First-principles data

* GaN with an a-Ta₀.₉Ca₀.₁O₂.₃₅ overlayer: dielectric-dependent PBE0 (remark: a learned potential made the glass) computed forbidden gap width of the dielectric 5.727 eV
* GaN with an a-Er₀.₆Sr₀.₄O₁.₃ overlayer: dielectric-dependent PBE0 (remark: a learned potential made the glass; 4f levels left out) computed forbidden gap width of the dielectric 5.26 eV